Computed values

According to r²SCAN+rVV10, a substitutionally disordered alloy of WxTa1−xS2 (x = 0.25) (space group R3m) has a mixing energy of 1.7 meV/atom, an interaction parameter of 0.027 eV per shared site, a net spin moment of 0.05 μB/atom, a density of 7.11 g/cm³ and a volume above Vegard's law of -0.7 %. According to DFT-r2SCAN, a substitutionally disordered alloy of Ta1−xAux (x = 0.75) (space group Im-3m) (remark: The cell didn't keep the structure that is given, since its atoms lie 0.41 Å (rms) from their sites and it was strained by 12%, so its values are those of a distorted form) has a mixing energy of 6.8 meV/atom, an interaction parameter of 0.036 eV per shared site, a density of 18.3 g/cm³ and a volume above Vegard's law of 0.8 %.